Sn$_2$PbSi [P$\bar{6}$m2] by LDA -> volume of the conventional unit cell (Z = 2) 240.8 Å³
wurtzite GaAs by r²SCANh -> volume of the conventional unit cell (Z = 2) 90.40 Å³
Cu$_3$Au$_5$In [Imm2] by PET-MAD-S 1.6 (machine-learned potential) -> volume of the conventional unit cell 291.0 Å³, number of formula units Z 2
Pt$_2$CdZn [P4/mmm] by r2SCAN -> volume of the conventional unit cell 62.20 Å³, number of formula units Z 1
In$_5$C$_3$N [P6$_3$mc] by SevenNet-0 (machine-learned potential) -> volume of the conventional unit cell 301.0 Å³, number of atoms in the cell 18, volume per atom 16.72 Å³
Li$_2$InScSSe$_3$ [P1] by HSE06 -> volume of the conventional unit cell (Z = 1) 203.7 Å³
cubic Na$_3$SbS$_4$ by HSE06 -> volume of the conventional unit cell (Z = 2) 373.4 Å³
LiGaO$_2$ [I$\bar{4}$2d] by HSE06 -> volume of the conventional unit cell (Z = 4) 172.3 Å³, volume per atom 10.77 Å³
MgSn2O3 [P3m1] by PBE -> volume of the conventional unit cell (Z = 2) 218.6 Å³
TiPt2S2Se4 [P-3m1] by r²SCAN+D3(BJ) -> volume of the conventional unit cell 187.7 Å³, number of atoms in the cell 9, volume per atom 20.86 Å³
Ni$_2$ZrGa [P6$_3$/mmc] by r2SCAN -> volume of the conventional unit cell 115.0 Å³, number of atoms in the cell 8
SrAgIn$_6$ [P4/mmm] by r2SCAN -> volume of the conventional unit cell (Z = 1) 217.5 Å³